First-principles data

CsMoSbO6 (space group Ima2); r2SCAN shifted to the HSE06 gap; direct-transition absorption onset at α = 1 × 10⁴ cm⁻¹ 3.97 eV; calculated absorption edge offset above E_g 0.09 eV; direct-transition absorption onset at α = 10 × 10⁴ cm⁻¹ 4.12 eV; direct optical absorption coefficient α at λ = 589 nm 0.00 per μm; ideal solar cell efficiency for a 0.5 μm thick absorber with direct absorption only 0.0 %
tetragonal Sr3BN3 (space group P4/mmm), nitrogen vacancy (V_N), site 1c at 0.5 0.5 0; r2SCAN with HSE06 band edges (remark: further charges may be stable); ZPL energy for hole capture by the +1 charge state 0.91 eV; lattice relaxation energy for hole capture by the +1 charge state 0.40 eV; avg. phonon energy (h⁺ capture at q = +1) 40 meV; lower bound on the Huang–Rhys factor S for hole capture in charge state +1 9.9; classical barrier for nonradiative hole capture in charge state +1 0.16 eV; PL band maximum ħω_max for radiative capture of a VBM hole in charge state +1 0.51 eV
tetragonal VNi12In3 (space group P4/mmm); r²SCAN; occupation n_3d per V atom 3.9; occupied V 3d band center relative to the Fermi level -2.73 eV; occupation n_3d per Ni atom 8.9; occupied Ni 3d band center relative to the Fermi level -1.84 eV; occupation n_5s per In atom 1.3; occupied In 5s band center relative to the Fermi level -6.70 eV
cubic KCl (110)/perovskite CaSnO3 (100) junction; r2SCAN+rVV10 with HSE06 band edges; VBO (KCl − CaSnO3) 0.434 eV; CBO (KCl − CaSnO3) 2.82 eV
monoclinic CrSbS2 (space group Pc); r2SCAN+rVV10; intraband plasma frequency 4.28 eV; square root of the mean-square Fermi velocity 10.2 ×10⁵ m/s; ρ·λ 28.9 ×10⁻¹⁶ Ω m²; smallest intraband plasma frequency 0.73 eV; maximum plasma energy ħω_p 5.44 eV; ρ_0λ along the best axis 19.4 ×10⁻¹⁶ Ω m²
tetragonal NiPtAuZn (space group P4/mmm), no spin; LDA (remark: doubtful: it includes the strain energy of another functional's geometry); energy with respect to the ferromagnetically initialized state -9.73 meV per Ni atom
orthorhombic ZnGeO3 (space group Amm2), +0.8% uniaxial strain along [010]; PET-OMat-S+D3(BJ) (machine-learned potential); mean atomic volume 14.6 A^3/atom
trigonal CaCu2S2 (space group P-3m1); r²SCAN; lattice dilation term of the bandgap temperature coefficient at 300 K -0.27 meV/K; zero-point lattice expansion (ZPLE) contribution to the band gap ZPR -38 meV; thermal expansion contribution to the band gap renormalization at 300 K (including zero-point expansion) -94 meV
cubic LiRuIn2 (111) surface (space group Fm-3m), top layer In, then Ru; r²SCAN; workfunction 4.25 eV
YIr2PdB (space group P4/mmm); r²SCAN; calculated band gap 0.00 eV
tetragonal Ca2Ni3PdAs4 (space group P-4m2); r²SCAN; volume-normalised absorption cross-section of a small spherical particle in water over 400–700 nm 27 μm²/μm³; volume-normalised absorption cross-section of a small spherical particle in water over 700–1350 nm 5.7 μm²/μm³
tetragonal Cu2MgSiS4 (001) surface (space group I-42m), top layer half a plane of Cu, then 2 S; r²SCAN; calculated band gap at the surface 2.12 eV
trigonal YbCd2Sb2 (space group P-3m1); r2SCAN + spin-orbit coupling (remark: The undoped crystal's own electrons and holes change the coefficient by 10 μV/K or more up to 10²¹ per cm³ at 300 K, up to 10²¹ at 600 K and up to 10²¹ at 900 K, and the second set's often at heavier doping and lower temperature too. Those values, of which some even have their sign reversed, hang on the overlap, and on giving electrons and holes the same relaxation time. r2SCAN can close a real gap); intrinsic Seebeck coefficient at 300 K with DOS scattering -98 μV/K; intrinsic Seebeck coefficient at 600 K with DOS scattering -66 μV/K; intrinsic Seebeck coefficient at 900 K with DOS scattering -54 μV/K
orthorhombic Cu2ZnSiSe2Te2 (space group Fmm2), +2% uniaxial strain along [001]; HSE06; calculated minimum direct energy gap 1.049 eV; strain energy 1.476 meV per atom; stress along the uniaxial loading direction (positive for tension) 1.010 GPa
Sr2La2Fe8Ge3Si5 (space group P4mm); r²SCAN; B_0 84 GPa
SiO2 (110) (I-42d)/cubic CdF2 (111) interface; r2SCAN+rVV10; shortest film–substrate distance 1.63 angstrom
Sr2FeMoO6 (space group P4/mmm); vdW-DF; density of states within about 0.2 eV of the Fermi energy 0.272 states/eV per atom; electron spin polarization in an energy window around E_F -50.07 %; maximum local spin moment 3.419 μ_B
cubic TaWMoCr (space group F-43m); r²SCAN; electronic density of states N(E_F) with SO coupling 0.54 per eV per atom
orthorhombic Y3Co4 (space group Immm); r²SCAN; closest Co–Co contact distance 2.24 angstrom; shortest Y–Co bond length 2.87 angstrom
tetragonal CaRu2GeP (001) surface (space group I4mm), top layer half a plane of Ca, then P and, on the other side, top layer half a plane of Ca, then Ge; r²SCAN; surface energy averaged over both terminations 0.96 J m⁻²; directionally averaged mean tensile surface stress f 0.1 N/m
triclinic CuNiF5 (space group P-1); r2SCAN+U; C45 -18.7 GPa; C46 -1.4 GPa; C56 9.0 GPa
rhombohedral PtNiF2 (11-20) surface (space group R-3m), 7.0 Å film; PBEsol; density of states within about 0.2 eV of the Fermi energy 0.732 states/eV per atom; electron spin polarization in an energy window around E_F -72.46 %; maximum local spin moment 1.656 μ_B
orthorhombic Mg4NiRhCo2Sb4 (space group I222); HSE06; calculated band gap 0.00 eV
V3Ni20B6 (space group Fm-3m); r²SCAN; B_0 257 GPa
infinite-layer CaCuO2, at 300 K; r²SCAN; κ_ph ∥ a 12 W/(m·K); κ_ph ∥ b 12 W/(m·K); c-axis phonon thermal conductivity k_ph 7.8 W/(m·K)
monoclinic C11H9F2NO3 (space group P21); r2SCAN+rVV10; principal component of the electric field gradient at the nitrogen site -8.88 ×10²¹ V/m²; η_Q(N) 0.18; N quadrupolar coupling constant C_Q (absolute value) 4.39 MHz; position of the highest-frequency peak in the nitrogen NQR spectrum 3.49 MHz
monoclinic CsRbGeTeS2 (space group C2/m); HSE06; calculated band gap 2.52 eV
trigonal CsNaTiBr6 (space group P312); r2SCAN+rVV10; Na quadrupolar coupling constant C_Q (absolute value) 0.614 MHz; position of the highest-frequency peak in the sodium NQR spectrum 0.307 MHz; principal component of the electric field gradient at the titanium site -0.30 ×10²¹ V/m²; η_Q(Ti) 0.00; Ti quadrupolar coupling constant C_Q (absolute value) 1.76 MHz; position of the highest-frequency peak in the titanium NQR spectrum 0.378 MHz
tetragonal Sr2AuSb (space group P4/mmm), neutral gold-on-strontium antisite defect (Au_Sr), 32-atom cell, from the pure elements; MACE-MPA-0 (machine-learned potential); formation enthalpy 2.26 eV
orthorhombic Y5Ga2Sn2 (space group Cmce); r²SCAN; occupation n_4d per Y atom 1.9; occupied Y 4d band center relative to the Fermi level -1.59 eV; occupation n_4s per Ga atom 1.2; occupied Ga 4s band center relative to the Fermi level -6.00 eV; occupation n_4p per Ga atom 2.6; occupied Ga 4p band center relative to the Fermi level -1.41 eV
orthorhombic YCd2 (space group Cmcm); LDA; density of states within about 0.2 eV of the Fermi energy 0.588 states/eV per atom
tetragonal Sc5Co2Cu (space group I4/mcm); r²SCAN; formation energy from the elements -0.15 eV per atom